Compound, Symmetry, Theory, Remark, Result
K2HfPoO6, Fm-3m, DFT-HSE06, -, unit-cell volume (Z = 4) 544.8 Å³; volume per atom 13.62 Å³
AuRbCs2C4N4, No. 9, HISS+SOC, -, unit-cell volume 1191 Å³; number of atoms in the cell 48; volume per atom 24.81 Å³
TiCaNa2O4, No. 11, r2SCAN+U, -, unit cell volume (16 atoms) 260.6 Å³
Al3In2PAs4, No. 8, PBE+D3(BJ), -, volume of the conventional unit cell 488.7 Å³; number of formula units Z 2
Co2PtAl4, R-3m, MACE-MPA-0 (machine-learned potential), -, "unit cell volume (hexagonal axes, Z = 3) 284.1 Å³; volume per atom 13.53 Å³"
Ni2Hf2Mg, No. 127, MACE-MPA-0 (machine-learned potential), -, unit cell volume 170.7 Å³; number of formula units Z 2
Mg2CaP2O8, No. 147, DFT-r2SCAN, -, unit-cell volume 174.1 Å³; number of atoms in the cell 13
LiCoPO5H, No. 2, r2SCAN+U, -, volume of the conventional unit cell 158.9 Å³; number of atoms in the cell 18
Al4GaSb5, No. 44, PET-MAD-S 1.6 (machine-learned potential), -, conventional cell volume 588.6 Å³; number of formula units Z 2
ordered In0.5Al0.5N, No. 8, PET-MAD-S 1.6+D3(BJ) (machine-learned potential), -, volume of the conventional unit cell 304.4 Å³; number of atoms in the cell 24
AlFeSi2, No. 63, DFT-PBEsol, -, unit cell volume 204.8 Å³; number of formula units Z 4
Ni3NbMg2Sb3, No. 156, DFT-PBE, -, volume of the unit cell (9 atoms) 167.0 Å³; volume per atom 18.55 Å³
CuMoCo, No. 129, TM, doubtful: the cell isn't fully relaxed, volume of the unit cell (Z = 2) 74.95 Å³
ZnNiSi, No. 131, DFT-HSE06, -, unit cell volume 83.48 Å³; number of formula units Z 2
FrCuAs, C2/m, DFT-r2SCAN, -, unit-cell volume 391.0 Å³; number of atoms in the cell 12
Cu2Ag, No. 164, PET-OMat-S (machine-learned potential), -, unit-cell volume 42.00 Å³; number of formula units Z 1; volume per atom 14.00 Å³
BiAuS2, No. 166, N12, -, volume of the conventional unit cell (hexagonal axes) 339.6 Å³; number of formula units Z 3; volume per atom 28.30 Å³
ordered Si0.5Sn0.5, No. 187, r2SCAN-L, -, unit cell volume (4 atoms) 108.4 Å³
InFe4Hf3, No. 12, DFT-HSE06, -, unit cell volume (Z = 2) 240.5 Å³; volume per atom 15.03 Å³
BiBO3, No. 14, DFT-HSE06, -, conventional cell volume 268.0 Å³; number of formula units Z 4; volume per atom 13.40 Å³
VPd2, Immm, optB88-vdW, -, volume of the unit cell (Z = 2) 86.79 Å³; volume per atom 14.47 Å³
Mg2PdAu6, C2/m, DFT-PBEsol, -, volume of the unit cell (Z = 2) 299.4 Å³
Pb2O3, No. 14, DFT-r2SCAN, -, volume of the conventional unit cell (20 atoms) 312.6 Å³
CaO2, Cmcm, PBEsol+D3, -, cell volume 162.3 Å³; number of formula units Z 4